Calculated properties

Crystal; Space group; Method; Remark; Enthalpy of formation [eV/atom]
Ce₃PtIn₁₁; P4/mmm, #123; r²SCAN; -; -0.58
AlMo3O6; R-3; r2SCAN+U; -; -2.27
TaNb₂W₄Ru; R3̄m, #166; DFT-LDA; doubtful: it includes the strain energy of another functional's geometry; -0.01
V₅Ru₂; C2/m, #12; r²SCAN; -; -0.36